crystal & symmetry & theory & extraordinary minus ordinary refractive index \\
\hline
Be₄ZnSe₅ & R3m & DFT (PBEsol) & 0.019 \\